{"formula": "MgP2O6", "sg": "C2/c", "case": "electrons", "xc": "r²SCAN + SOC", "Seebeck coefficient α for a doping density of 1e+18/cm³ at 600 K [uV/K]": -498, "Seebeck coefficient α for a doping density of 1e+19/cm³ at 600 K [uV/K]": -302, "Seebeck coefficient α for a doping density of 1e+20/cm³ at 600 K [uV/K]": -127}
{"formula": "LaMgCu2Ga2", "sg": "P-3m1", "xc": "r2SCAN", "width of the hyperbolic region [eV]": 0.00, "avg. Im ε_inter for λ from 800 to 2500 nm": 33}
{"formula": "TlLaBr4", "sg": "C2/c, #15", "xc": "r²SCAN+rVV10", "energy separation between the two highest valence bands [eV]": 0.00}
{"formula": "W7MoSe16", "sg": "P-6m2, #187", "case": "holes in the valence band", "xc": "HSE06 + SOC", "Seebeck coefficient α for a doping density of 1e+18/cm³ at 300 K [uV/K]": 504, "Seebeck coefficient α for a doping density of 1e+19/cm³ at 300 K [uV/K]": 309, "Seebeck coefficient α for a doping density of 1e+20/cm³ at 300 K [uV/K]": 137, "Seebeck coefficient α for a doping density of 1e+21/cm³ at 300 K [uV/K]": 35}
{"formula": "Sc5FeTe4", "sg": "I4/m, #87", "case": "at 0.5 GPa", "xc": "BEEF-vdW", "V/N [A^3/atom]": 25.0}
{"formula": "AsF3", "sg": "Pna21, #33", "case": "at 3 GPa", "xc": "r²SCAN+D3(BJ)", "lowest optical phonon frequency at Γ (imaginary shown as negative) [cm⁻¹]": 25.58}
{"formula": "MgRuP", "sg": "P4/nmm", "xc": "r2SCAN", "absolute value of eQV_zz/h at the ruthenium nucleus [MHz]": 23.7, "highest NQR transition frequency for Ru [MHz]": 7.11, "P-site Vzz [×10²¹ V/m²]": -3.96, "P-site field-gradient asymmetry parameter": 0.00}
{"formula": "Ti3AuAl2", "sg": "P4/mmm", "xc": "PBEsol", "enthalpy of formation [eV/atom]": -0.43}
{"formula": "V2MoAl", "sg": "P42/mmc", "xc": "r2SCAN", "unit-cell parameter a [Å]": 4.809, "c-axis lattice parameter [Å]": 4.920, "crystal density [g/cc]": 6.563, "mean distance to the closest neighbouring atom [Å]": 2.483}
{"formula": "CaGa4O7", "sg": "C2/c, #15", "case": "holes in the valence band", "xc": "HSE06 + SOC", "maximum S²σ/τ at 300 K [×10¹⁰ W/(m K² s)]": 11, "maximum S²σ/τ at 600 K [×10¹⁰ W/(m K² s)]": 14, "maximum S²σ/τ at 900 K [×10¹⁰ W/(m K² s)]": 14}
{"formula": "MgHgO2", "sg": "R-3m", "case": "Li on Mg's site", "xc": "r²SCAN+rVV10, against HSE06's band edges", "EA − EV of the dopant [eV]": 0.74, "depth of the defect's deepest level from the nearer band edge [eV]": 0.74}
{"formula": "MnMo2S4", "sg": "C2/m, #12", "xc": "r2SCAN", "number of 3d electrons per manganese atom in filled states": 5.3, "occupied Mn 3d band center relative to the valence band maximum [eV]": -3.65, "number of 4d electrons per molybdenum atom in filled states": 5.1, "occupied Mo 4d band center relative to the valence band maximum [eV]": -3.44, "number of 3p electrons per sulfur atom in filled states": 4.6, "occupied S 3p band center relative to the valence band maximum [eV]": -4.57}